First-principles data

DFT (r2SCAN) run on Zn2SiO4 (space group I-42d) finished: unit cell volume = 316.7 Å³, number of atoms in the cell = 28, volume per atom = 11.31 Å³